Calculated properties

Formula & Symmetry & Theory & Result \\
\hline
rutile CrO2 & P42/mnm & DFT-r2SCAN & volume of the unit cell (6 atoms) 56.58 Å³ \\
Cu & Fm-3m & DFT-PBEsol & unit-cell volume (4 atoms) 45.37 Å³ \\
TaNbN$_2$ (tantalum niobium nitride) & Imm2, #44 & DFT-r2SCAN & volume of the unit cell 86.60 Å³; number of formula units Z 2; volume per atom 10.83 Å³ \\
Fe$_2$AlB$_2$ (iron aluminum boride) & P4/mbm, #127 & PET-OMat-S (machine-learned potential) & cell volume (Z = 2) 87.87 Å³ \\